formula & symmetry & method & unit cell volume (hexagonal axes) [Å³] & number of formula units Z & volume per atom [Å³] \\
\hline
BiAsSe$_{2}$Te & R$\bar{3}$m & PET-OMat-S+D3(BJ) (machine-learned potential) & 811.6 & 6 & 27.05 \\